DFT-PBEsol gives Ta4NbMo (space group P4/mmm) a unit-cell volume of 103.1 Å³, a number of atoms in the cell of 6 and a volume per atom of 17.18 Å³.
rMS-RPBEl predicts that HfTiIn (space group P4/nmm) has a unit-cell volume of 127.8 Å³ and a number of formula units Z of 2.
DFT-r2SCAN gives WReCo2B2 (space group Pmc2_1) a unit-cell volume (12 atoms) of 119.2 Å³ and a volume per atom of 9.930 Å³.
DFT-HSE06 predicts that SrMgSn2O6 (space group R3) has a unit-cell volume (hexagonal axes, 30 atoms) of 443.7 Å³.
DFT-r2SCAN gives Cu2HfTe3 (space group C2/m) a unit-cell volume of 602.2 Å³ and a number of formula units Z of 4.
r2SCAN+D3(BJ) predicts that Cu2TeI2Br4 (space group P-1) has a unit-cell volume of 276.5 Å³ and a number of atoms in the cell of 9.
PET-MAD-S 1.6 (machine-learned potential) predicts that HfZrGe2 (space group R-3m) has a unit-cell volume (hexagonal axes) of 240.2 Å³ and a number of formula units Z of 3.
DFT-r2SCAN gives Ge4SSeTe2 (space group C2/m) a unit-cell volume of 377.9 Å³, a number of formula units Z of 2 and a volume per atom of 23.62 Å³.
DFT-r2SCAN gives MgNbCu4 (space group F-43m) a unit-cell volume of 327.8 Å³, a number of atoms in the cell of 24 and a volume per atom of 13.66 Å³.
PET-MAD-S 1.6 (machine-learned potential) gives Mg3CdO4 (space group Pm-3m) a unit-cell volume of 84.52 Å³ and a number of formula units Z of 1.
PET-OMAD-S (machine-learned potential) gives Rh2Ru (space group Immm) a unit-cell volume of 80.53 Å³ and a number of atoms in the cell of 6.
DFT-PBEsol predicts that Sr (space group Fm-3m) has a unit-cell volume (4 atoms) of 207.6 Å³.
MACE-MPA-0+D3(BJ) (machine-learned potential) gives MgCd3Te4 (space group P-43m) a unit-cell volume of 277.2 Å³ and a number of formula units Z of 1.
r2SCANh predicts that CaCu2V2O8 (space group P2_1/c) has a unit-cell volume (52 atoms) of 672.4 Å³.
DFT-PBEsol predicts that La2Rh (space group R-3m) has a unit-cell volume (hexagonal axes, Z = 3) of 264.5 Å³ and a volume per atom of 29.39 Å³.
DFT-PBEsol predicts that Co (space group Fm-3m) has a unit-cell volume (4 atoms) of 41.58 Å³.
DFT-r2SCAN gives MgHg3STe3 (space group Amm2) a unit-cell volume of 520.8 Å³, a number of formula units Z of 2 and a volume per atom of 32.55 Å³.
SOGGA gives Sc4RuCo (space group I422) a unit-cell volume (12 atoms) of 222.4 Å³.
DFT-PBEsol predicts that LaSc3N2O3 (space group Cm) has a unit-cell volume (18 atoms) of 249.6 Å³.
DFT-PBE gives Tb2YCo13C2 (space group P6/mmm) a unit-cell volume (Z = 1) of 227.5 Å³.
LAK predicts that TaRuCoZn (space group F-43m) has a unit-cell volume of 226.8 Å³ and a number of formula units Z of 4.
SevenNet-l3i5 (machine-learned potential) predicts that PtAuIn4 (space group R-3m) has a unit-cell volume (hexagonal axes, Z = 3) of 427.8 Å³ and a volume per atom of 23.77 Å³.
DFT-PBEsol predicts that In4GaAl3As8 (space group I-4m2) has a unit-cell volume of 810.3 Å³ and a number of formula units Z of 2.
HSEsol gives Ag2SnTe2S (space group Cc) a unit-cell volume (24 atoms) of 692.4 Å³.